DFT results

formula & symmetry & case & method & result \\
\hline
Hg$_8$Pb$_3$ & P$\bar{1}$ & - & r2SCAN & shear modulus 4 GPa; Young's modulus of elasticity 10 GPa \\
CaAl2Si2-type BaMg$_2$As$_2$ & P$\bar{3}$m1 & at 300 K & r2SCAN+rVV10 & lattice thermal conductivity 6.7 W/(m K); lattice thermal conductivity κ$_l$ in the absence of isotopic disorder 6.8 W/(m K); lattice contribution to the thermal conductivity with 100 nm grains 4.2 W/(m K); lattice thermal diffusivity α$_L$ 4.6 mm²/s; heat capacity at constant volume (C$_v$) 1.46 MJ/(m³ K); specific-heat-weighted anharmonic phonon linewidth in percent of frequency 0.97 \\